Calculated properties

r²SCAN predicts that a neutral Ta vacancy in Ti8Ta2C5 [P-1] (30-atom cell) has a DOS near EF (about ±0.4 eV) of 0.591 states/eV per atom.

r²SCAN predicts that rhombohedral Cs3(B12H12)Br [R-3m] has a magnitude of CQ(Br) of 5.76 MHz and a highest Br NQR frequency of 2.88 MHz.

r²SCAN predicts that orthorhombic Sc2Ge5 [Cmcm] has a ΔHf of -0.40 eV/atom.

r²SCAN gives hexagonal Hf3Mo2Ga3 [P63/mcm] a PDOS(EF) of hafnium 5d orbitals per eV per atom of Hf of 0.38, a PDOS(EF) of molybdenum 4d orbitals per eV per atom of Mo of 0.67, a PDOS(EF) of gallium 4s orbitals per eV per atom of Ga of 0.013 and a PDOS(EF) of gallium 4p orbitals per eV per atom of Ga of 0.087.

HSE06 predicts that the (011) facet of orthorhombic AgAlTeSe [I212121] (terminated by Ag over Te, from the bulk band edges) has a conduction band minimum below the vacuum level of 3.79 eV.

r2SCAN+SOC predicts that orthorhombic Ag2TiGeO5 [Cmc21] has an Eg (r2SCAN+SOC) of 1.35 eV.

HSE06 gives orthorhombic Al4CO4 [Cmc21] (uniaxial [001] strain of +0.75%) a computed Eg (direct) of 5.267 eV, an energy difference ΔE with respect to the unstrained lattice of 0.365 meV/atom and a σ_uniaxial (tensile > 0) of 1.264 GPa.

r2SCAN with HSE06 band edges gives a Ga interstitial in monoclinic SrGa2O4 [P21/c] (at the allowed chemical potentials that minimize its formation energy) (remark: further charges may be stable) an E_f(q = +3, EF = E_VBM) of -7.63 eV, an E_f(q = +2, EF = E_VBM) of -4.29 eV and an E_f(q = +1, EF = E_VBM) of -1.76 eV.

HSE06+SOC gives electrons in C8H10K4O13 [C2] (remark: The electrons are so heavy that they may hop rather than move in bands, which the calculation assumes) a 900 K Seebeck coefficient when doped to 1e+18 carriers per cubic centimeter of -779 uV/K, a 900 K Seebeck coefficient when doped to 1e+19 carriers per cubic centimeter of -581 uV/K, a 900 K Seebeck coefficient when doped to 1e+20 carriers per cubic centimeter of -382 uV/K and a 900 K Seebeck coefficient when doped to 1e+21 carriers per cubic centimeter of -182 uV/K.

r2SCAN with HSE06 band edges gives substitutional Se on the Br site in monoclinic K2(OH)Br [P21/m] a no-phonon line energy for electron trapping by the defect in charge state 0 of 2.72 eV, a relaxation energy E_rel (electron capture, initial charge 0) of 0.83 eV, a mean phonon energy Eph for capture of an electron by the 0 charge state of 37 meV, a lower bound on the Huang–Rhys factor S for electron capture in charge state 0 of 22.1, a classical ΔEb for nonradiative electron capture at charge 0 of 1.09 eV and an emission peak energy for radiative electron capture in charge state 0 of 1.90 eV.

HSE06 predicts that Mg on Ga's site in In3GaN4 [Cm] has a charge-state transition level (−1/0) referenced to the VBM of 0.06 eV and a charge-state transition level (−1/0) under the CBM of 0.96 eV.

r2SCAN+U gives triclinic NaMnAm3Ti3O12 [P1] an electron occupation of the 3d subshell per titanium atom of 1.9, a centroid of the occupied Ti 3d PDOS (E_VBM = 0) of -5.09 eV, an electron occupation of the 2p subshell per oxygen atom of 4.9 and a centroid of the occupied O 2p PDOS (E_VBM = 0) of -4.23 eV.

r2SCAN+SOC predicts that n-type carriers in hexagonal YAuGe [P63mc] (remark: The undoped crystal's own electrons and holes change the coefficient by 10 μV/K or more up to 10²¹ per cm³ at 300 K, up to 10²¹ at 600 K and up to 10²¹ at 900 K, and the second set's often at heavier doping and lower temperature too. Those values hang on the overlap, and on giving electrons and holes the same relaxation time. r2SCAN can close a real gap. HSE06 gives these bands no gap) has a 600 K Seebeck coefficient when doped to 1e+18 carriers per cubic centimeter of -17 uV/K, a 600 K Seebeck coefficient when doped to 1e+19 carriers per cubic centimeter of -19 uV/K, a 600 K Seebeck coefficient when doped to 1e+20 carriers per cubic centimeter of -30 uV/K and a 600 K Seebeck coefficient when doped to 1e+21 carriers per cubic centimeter of -82 uV/K.

r²SCAN gives monoclinic ZrTi3Si3Ge [Pm] (+3.6% shear, axes [100] and [010]) a DOS near EF (about ±0.2 eV) of 0.363 states/eV per atom, an energy difference ΔE with respect to the unstrained lattice of 5.230 meV/atom and a stress in shear of 2.921 GPa.

r2SCAN+rVV10 predicts that monoclinic Cs2ReI4Br2 [C2/m] has a net magnetic moment μ of 0.00 μ_B/atom.

r²SCAN gives TiFe14Ga [Cmmm] a bare plasma frequency ωpl of 4.12 eV, a Fermi-surface rms average of vF of 3.79 ×10⁵ m/s, an interconnect figure of merit ρλ of 12.9 ×10⁻¹⁶ Ω m², a minimum plasma energy ħω_p of 3.99 eV, a maximum plasma frequency of 4.32 eV and a ρλ along the most favorable axis of 10.9 ×10⁻¹⁶ Ω m².